First-principles data

| Formula | Symmetry | System | Functional | Lattice thermal conductivity within one 100 nm grain (a) [W/(m K)] | Lattice thermal conductivity within one 100 nm grain (b) [W/(m K)] | Lattice thermal conductivity within one 100 nm grain (c) [W/(m K)] |
|---|---|---|---|---|---|---|
| Zn2Sn2Sb3As | C2 | 600 K | r2SCAN+rVV10 | 2.6 | 2.7 | 2.7 |
| Sr2YGaS5 | Cmc2_1 | 600 K | DFT-r2SCAN | 1.9 | 0.60 | 0.75 |
| LaAgO2 | P6_3/mmc | 600 K | DFT-r2SCAN | 2.9 | 2.9 | 4.1 |
| Nd4Si2O7Se3 | I4_1/amd | 600 K | DFT-r2SCAN | 0.89 | 0.89 | 0.67 |
| Ca3GeN3 | R-3 | 600 K | DFT-r2SCAN | 2.8 | 2.8 | 2.6 |
| HgGa4P4Se | R3m | 600 K | DFT-r2SCAN | 2.4 | 2.4 | 0.65 |
| monoclinic Ga2S3 | Cc | at 600 K | DFT-r2SCAN | 2.8 | 2.2 | 3.0 |
| KPrTe2 | R-3m | 300 K | r2SCAN+rVV10 | 2.7 | 2.7 | 1.4 |
| Ac2BiIrO8 | P-1 | 300 K | DFT-r2SCAN | 2.4 | 3.8 | 5.5 |
| Tm2Si2O7 | C2/m | 300 K | DFT-r2SCAN | 6.9 | 3.7 | 5.2 |
| ZrO2 | Pnma | at 600 K | DFT-r2SCAN | 4.2 | 6.3 | 5.6 |
| Ca2MgMoO6 | P2_1/c | 600 K | DFT-r2SCAN | 2.4 | 2.3 | 2.5 |